Calculated properties

- Ca2IrO6Pt (C2/m): r2SCAN with the gap of HSE06, with independent particles film extinction coefficient at 248 nm 0.88, Re(ñ) of the film at 248 nm 2.27